Task: estimate the PBEsol+DMFT result for trigonal potassium magnesium cobalt hydride (K₂MgCoH₆) (No. 164).
Answer: electronic specific heat coefficient Cel/T 9.07 mJ/(mol K²)

Q: What does r2SCAN+rVV10 give for monoclinic thallium chromium neptunium selenide (Tl₃Cr₂NpSe₆) (No. 12)?
A: The formation energy relative to the convex hull is 36 meV per atom, the E_coh is 3.87 eV per atom, the DOS(EF) is 0.18 per eV per atom, the unrenormalized Sommerfeld coefficient γ0 is 5.2 mJ/(mol K²), the crystallographic density Dx is 7.86 g/cc and the DFT+SOC formation energy is -0.856 eV per atom.